Simulation summary

We ran r2SCAN+rVV10 on Li2Cu (space group Ibam) and found that its unit-cell volume is 591.8 Å³, its number of formula units Z is 12 and its volume per atom is 16.44 Å³. We ran RPBE on Sn3 Zr5 (space group P63/mcm) and found that its unit-cell volume (Z = 2) is 374.1 Å³. When monoclinic double perovskite strontium yttrium niobate is calculated with revPBE+D3, the unit-cell volume is 281.8 Å³ and the number of atoms in the cell is 20. We ran hybrid DFT (HSE06) on Au1 Hf1 Pt1 Rh1 (space group Pmmm) and found that its unit-cell volume (4 atoms) is 64.49 Å³.